{"compound": "NiGe(101) [Pnma]/GeO₂(110) [P4₂/mnm] interface", "method": "r²SCAN+rVV10", "remark": "this method failed a lab check: work of separation", "ideal work of separation (W_sep) [J m-2]": 1.40}
{"compound": "AgAl5Se8", "space_group": "P-42m", "method": "DFT-HSE06", "calculated VBM–CBM gap [eV]": 2.09}